Simulation summary

NbSnPtS6 (P3m1) by r2SCAN+rVV10 → conventional cell volume 184.9 Å³, number of formula units Z 1
alpha-cristobalite SiO2 (P43212) by DFT (LDA) → conventional cell volume (Z = 4) 169.2 Å³